Simulation summary

compound; space group; method; cell volume V [Å³]; number of atoms in the cell
Cs4Co2Fe2O9; P-3; r2SCAN+rVV10; 349.5; 17